Computed values

[r²SCAN] CsLaGe (cesium lanthanum germanide) (Pnma): total magnetic moment per formula unit = 0.00 μB
[PBEsol] VMoN₂ (vanadium molybdenum nitride) (P4/mmm) (remark: doubtful): total magnetic moment per formula unit = 0.23 μB
[optB86b-vdW] YScSe₄ (yttrium scandium selenide) (P4mm): total magnetic moment per formula unit = 0.00 μB
[r²SCAN] LuCu₃ZnS₄ (lutetium copper zinc sulfide) (Cc): total magnetic moment per formula unit = 0.00 μB
[r²SCAN] Na2CrTiSe4 (P2/m): total magnetic moment per formula unit = 4.0 μB
[r²SCAN] Hf₃Ni₄Si₄ (hafnium nickel silicide) (Immm): total magnetic moment per formula unit = 0.00 μB
[r²SCANh] CaHg₇Zn₂₄S₃₂ (calcium mercury zinc sulfide) (Cm): total magnetic moment per formula unit = 0.00 μB
[MS-PBEl] CrAsS₄ (C2/m) (remark: other calculations of this phase find no net moment): total magnetic moment per formula unit = 2.64 μB
[AM05] orthorhombic heptachromium tricarbide: total magnetic moment per formula unit = 0.00 μB
[r²SCAN] KTm2PS2 (P-3m1) (remark: 4f moments left out): total magnetic moment per formula unit = 0.00 μB
[r²SCANh] NaLiSe (sodium lithium selenide) (Pnma): total magnetic moment per formula unit = 0.00 μB
[optB86b-vdW] K₂InO (potassium indium oxide) (P-3m1): total magnetic moment per formula unit = 0.00 μB
[PBEsol] HoCsSe₂ (holmium cesium selenide) (R-3m) (remark: another spin order may be lower): total magnetic moment per formula unit = 4.0 μB
[PBE] LuFeCrO₄ (lutetium iron chromium oxide) (R3m) (remark: another spin order may be lower): total magnetic moment per formula unit = 7.52 μB
[PBE+U] Rb2Ag4Co2O5 (P21/c): total magnetic moment per formula unit = 0.00 μB
[r²SCAN] intermetallic FeCo₂Ni (I4/mmm) (remark: another spin order may be lower): total magnetic moment per formula unit = 7.11 μB
[r²SCAN] YAu6Si2 (P4/mmm): total magnetic moment per formula unit = 0.00 μB
[PBEsol] intermetallic MnRhNiGa (Pmmm) (remark: another spin order may be lower): total magnetic moment per formula unit = 4.43 μB
[r²SCAN] intermetallic Cu₂ZrSn (P6₃/mmc): total magnetic moment per formula unit = 0.00 μB
[r²SCAN] intermetallic Nb₂CoIr₃ (R-3m) (remark: another spin order may be lower): total magnetic moment per formula unit = 2.02 μB
[r²SCAN] intermetallic Ta₅Fe (P4/mmm) (remark: other calculations of this phase find no net moment): total magnetic moment per formula unit = 0.53 μB
[r²SCAN] intermetallic Co₃NiPtCu (C2): total magnetic moment per formula unit = 6.90 μB
[PBEsol] KNa₂Nb₂O₄ (potassium sodium niobium oxide) (R-3m): total magnetic moment per formula unit = 0.00 μB
[r²SCAN0] Fe₂Mo₃O₈ (iron molybdenum oxide) (P6₃mc) (remark: in its own antiferromagnetic order): total magnetic moment per formula unit = 0.00 μB